CeIrSi2 in Cmcm was studied in r2SCAN meta-GGA, where its average Bader volume of Ce equals 19.7 Å3, its average Bader volume of Ir equals 24.1 Å3 and its average Bader volume of Si equals 15.3 Å3.
C12H13NOS in P21 was studied in r²SCAN+rVV10, where its absolute value of the nuclear quadrupole coupling constant of nitrogen equals 2.77 MHz, its frequency of the uppermost N NQR line equals 2.17 MHz, its EFG Vzz (S) equals -20.7 ×10²¹ V/m², its asymmetry parameter η of the S EFG tensor equals 0.56, its absolute value of the nuclear quadrupole coupling constant of sulfur equals 34.7 MHz and its frequency of the uppermost S NQR line equals 18.2 MHz.
Within DFT (PBEsol), Pd9InSb2 in #164 (+4.5% [0001]/[1-100] shear strain) is found to have a lowest q = 0 optical phonon frequency ν_opt (minus sign if imaginary) of 26.66 cm^-1.
Sr4BiSbO in #107 was studied in r²SCAN+rVV10, where its Sr RMS displacement per axis at 298 K equals 0.106 Å, its Bi RMS displacement per axis at 298 K equals 0.099 Å, its Sb RMS displacement per axis at 298 K equals 0.096 Å and its O RMS displacement per axis at 298 K equals 0.113 Å.
HfN (100) on a Hf (10-10) substrate was studied in r²SCAN+rVV10, where its work of separation W_sep equals 3.60 J/m^2, its minimum atom–atom distance between film and substrate equals 2.25 Å and its contact potential difference Φ(HfN) − Φ(Hf) equals -1.70 eV.
KMg2Al3Si2O10F2 in C2 was studied in r2SCAN meta-GGA, where its mean atomic volume equals 12.1 Å³ per atom.
Within r²SCAN+rVV10, Cs3Te22 in #87 is found to have a minimum Te–Te interatomic distance of 2.79 Å and a shortest Cs–Te bond length of 3.86 Å.
Within r²SCAN+rVV10, C12HNF10 in #5 is found to have an elastic modulus c44 of 9.4 GPa, an elastic modulus c55 of 7.5 GPa, an elastic modulus c66 of 3.9 GPa, an elastic modulus c15 of -9.6 GPa, an elastic modulus c25 of 1.5 GPa and an elastic modulus c35 of -0.2 GPa.
FeCo2SnN in #123 was studied in r2SCAN meta-GGA, where its bulk modulus B0 equals 185 GPa.
Sc5Mg2Rh2In in #127 was studied in r2SCAN meta-GGA, where its ε″ (interband, 3 eV) equals 11 and its ε″ (interband, 5 eV) equals 10.
YbBeF4 in #14 was studied in r2SCAN meta-GGA, where its elastic modulus c44 equals 35.8 GPa, its elastic modulus c55 equals 26.0 GPa, its elastic modulus c66 equals 25.5 GPa, its elastic modulus c15 equals 1.4 GPa, its elastic modulus c25 equals -8.8 GPa and its elastic modulus c35 equals -7.9 GPa.
Within r2SCAN meta-GGA, Tl3NbO4 in #44 is found to have a distance to the convex hull of 0.0 meV per atom, a cohesive energy per atom of 4.72 eV per atom, a ρ_calc of 7.46 g cm⁻³ and a ΔEf with SOC of -1.660 eV per atom.
Cu3Au-type Mn3Ge was studied in DFT (PBEsol) (remark: without LO-TO splitting), where its highest Γ-point phonon frequency equals 306 cm^-1.
LaCo3Cr4O12 in Im-3 was studied in r²SCAN+U, where its distance to the convex hull equals 62 meV per atom and its ρ_calc equals 5.99 g cm⁻³.
Within HSE06 hybrid DFT, AgZn2InS4 in #82 is found to have a HSE06 conduction-band complexity factor of 0.9, a HSE06 electron effective mass along the lightest direction of 0.19 m_e, an effective mass m* of electrons along the axis of largest mass from the HSE06 hybrid functional of 0.20 m_e, a smallest HSE06 direct gap between the first and second conduction bands near the band edge of 1.79 eV, an assured Fermi surface complexity factor for electrons from HSE06 of 0.9 and an assured HSE06 electron DOS effective mass of 0.19 m_e.
Within r²SCAN+U, V3O5F in #31 is found to have a V RMS displacement per axis at 0 K of 0.038 Å, an O RMS displacement per axis at 0 K of 0.054 Å and a F RMS displacement per axis at 0 K of 0.057 Å.